First-principles data

| Crystal | Space group | Case | Theory | Remark | Result |
|---|---|---|---|---|---|
| BiRhS | P213 | - | HSE06 hybrid DFT | - | phonon thermal conductivity in the direction of highest conductivity at room temperature from HSE06 Boltzmann transport calculations 30.02 W m-1 K-1 |
| Ca2Sn3O8 | C2/m | temperature: 300 | HSE06 hybrid DFT | - | phonon thermal conductivity in the direction of highest conductivity at room temperature from HSE06 Boltzmann transport calculations 12.60 W m-1 K-1; mean phonon thermal conductivity κ_ph at room temperature for isotopically pure material (Boltzmann transport, HSE06) 10.41 W m-1 K-1; four-phonon scattering fraction for heat-carrying phonons at room temperature (BTE, HSE06) 3.2 %; phonon mean free path at which the normalized cumulative κ_L reaches 0.5 (BTE with HSE06, T = 300 K) 64.7 nm; 300 K lattice thermal conductivity (LTC) along a from the Peierls–Boltzmann equation using HSE06 7.86 W m-1 K-1; κ_L along b at room temperature (BTE, HSE06) 11.17 W m-1 K-1 |
| ordered Cd0.8Zn0.2Te | R3m | - | HSE06 hybrid DFT | - | phonon thermal conductivity in the direction of highest conductivity at room temperature from HSE06 Boltzmann transport calculations 4.62 W m-1 K-1; HSE06 isotope effect P = κ_pure/κ_nat − 1 on the lattice thermal conductivity at room temperature 1.4 % |
| MoGeAs | Cm | temperature: 300 | HSE06 hybrid DFT | - | phonon thermal conductivity in the direction of highest conductivity at room temperature from HSE06 Boltzmann transport calculations 22.92 W m-1 K-1; mean phonon thermal conductivity κ_ph at room temperature for isotopically pure material (Boltzmann transport, HSE06) 23.78 W m-1 K-1; four-phonon scattering fraction for heat-carrying phonons at room temperature (BTE, HSE06) 2.9 %; phonon mean free path at which the normalized cumulative κ_L reaches 0.5 (BTE with HSE06, T = 300 K) 72.7 nm; 300 K lattice thermal conductivity (LTC) along a from the Peierls–Boltzmann equation using HSE06 22.24 W m-1 K-1; κ_L along b at room temperature (BTE, HSE06) 22.92 W m-1 K-1 |
| VSe | P63/mmc | temperature: 300 | HSE06 hybrid DFT | without scattering by spins | phonon thermal conductivity in the direction of highest conductivity at room temperature from HSE06 Boltzmann transport calculations 23.79 W m-1 K-1; mean phonon thermal conductivity κ_ph at room temperature for isotopically pure material (Boltzmann transport, HSE06) 19.84 W m-1 K-1; 300 K lattice thermal conductivity (LTC) along a from the Peierls–Boltzmann equation using HSE06 15.99 W m-1 K-1; κ_L along b at room temperature (BTE, HSE06) 15.99 W m-1 K-1; lattice thermal conductivity along the c axis at room temperature (BTE, HSE06) 23.79 W m-1 K-1 |